[DFT-r2SCAN] Al2YSi2 in P-3m1: total spin moment = 0.00 μB/formula unit